Calculated properties

We ran PBEsol+DMFT on Fe₂ScY₅O₂ (Amm2, orthorhombic) (lattice fixed to that of Y₅ScGa₂O₂) and found that its largest long-lived d-shell local moment in the paramagnetic state is 1.174 μB, its maximum short-time (τ = 0) d-shell moment is 2.093 μB and its quasiparticle mass renormalisation is 1.525.

When Zn₂Ru₄ZrGe (P4/mmm, tetragonal) is calculated with PBEsol+DMFT, the largest long-lived d-shell local moment in the paramagnetic state is 0.170 μB, the maximum short-time (τ = 0) d-shell moment is 1.450 μB and the quasiparticle mass renormalisation is 1.229.

When In₃Al₅Cu₄Ru₂ (C2, monoclinic) is calculated with PBEsol+DMFT, the largest long-lived d-shell local moment in the paramagnetic state is 0.075 μB, the maximum short-time (τ = 0) d-shell moment is 1.359 μB and the quasiparticle mass renormalisation is 1.063.

We ran PBEsol+DMFT on the point defect Sb_Mn⁰ in Ni₉Mn₂Sb (P4/mmm, tetragonal) (48 atoms/cell) and found that its largest long-lived d-shell local moment in the paramagnetic state is 3.467 μB and its maximum short-time (τ = 0) d-shell moment is 3.640 μB.

We ran PBEsol+DMFT on TiWGe₂ (P6̄m2, hexagonal) and found that its largest long-lived d-shell local moment in the paramagnetic state is 0.083 μB, its maximum short-time (τ = 0) d-shell moment is 1.652 μB and its quasiparticle mass renormalisation is 1.091.

We ran PBEsol+DMFT on TiCrP (P-62m) (+1.6% biaxial strain in the (0001) plane) and found that its largest long-lived d-shell local moment in the paramagnetic state is 0.248 μB, its maximum short-time (τ = 0) d-shell moment is 1.930 μB and its quasiparticle mass renormalisation is 1.285.

When MoAg₂Br₆ (R3̄, rhombohedral) (uniaxially strained by +1% along [112̄0], zero transverse strain) is calculated with PBEsol+DMFT, the largest long-lived d-shell local moment in the paramagnetic state is 2.099 μB and the maximum short-time (τ = 0) d-shell moment is 2.568 μB.

We ran PBEsol+DMFT on nickel metasilicate (R3̄, rhombohedral) ([0001] axis strained uniaxially by -1.5%) and found that its largest long-lived d-shell local moment in the paramagnetic state is 1.881 μB and its maximum short-time (τ = 0) d-shell moment is 1.912 μB.

We ran PBEsol+DMFT on WFeB₄ (Immm, orthorhombic) and found that its largest long-lived d-shell local moment in the paramagnetic state is 1.282 μB, its maximum short-time (τ = 0) d-shell moment is 2.091 μB and its quasiparticle mass renormalisation is 2.232.

When MnPtSeS3 (Cm) is calculated with PBEsol+DMFT, the largest long-lived d-shell local moment in the paramagnetic state is 3.265 μB and the maximum short-time (τ = 0) d-shell moment is 3.490 μB.